{"compound": "TlInSe2(100)/Ge(111) junction", "method": "r²SCAN+rVV10 with HSE06 band edges", "VBO (film relative to the substrate) [eV]": -1.15, "CBO (film relative to the substrate) [eV]": -0.870}